First-principles data

BEEF-vdW predicts that Sn₂AlIn (P4/mmm) has a softest optical mode frequency at q = 0 (negative if unstable) of 41.27 cm⁻¹. r²SCAN gives ZnSrSi (P6̄m2) an unsigned quadrupole coupling constant (QCC) of Zn of 29.0 MHz, a highest-frequency Zn NQR line of 8.71 MHz, a zz component of the Si electric-field-gradient tensor in its principal axis system of -0.15 ×10²¹ V/m² and a η of the EFG at Si of 0.00. HSE06 predicts that Cu₃Gd₃Sb₄ (I4̄3d) has a computed direct band gap of 0.52 eV and a computed SOC-corrected band gap of 0.38 eV. r²SCAN + spin-orbit coupling predicts that B2AsP (I-42d) has an electrical conductivity per relaxation time σ/τ of the undoped material at 600 K of 2e-05 ×10¹⁸ per Ω m s and an electrical conductivity per relaxation time σ/τ of the undoped material at 900 K of 0.0033 ×10¹⁸ per Ω m s. r²SCAN+rVV10 predicts that Li2SiF6 (P321) has a shear modulus of elasticity of 34 GPa and an E-modulus of 85 GPa. r²SCAN gives Cu₅Si₂S₇ (Cc) a minimum Si–S interatomic distance of 2.12 angstrom and a minimum Cu–S interatomic distance of 2.25 angstrom. r²SCAN predicts that LiSnF3 (R3m) has a computed lowest direct bandgap of 4.388 eV. r²SCAN+rVV10 with HSE06 band edges predicts that CaPtO₃(011) covered by aluminum antimonide (100) has a hole barrier from AlSb into CaPtO₃ of 1.48 eV and an electron barrier from CaPtO₃ into AlSb of -0.0775 eV.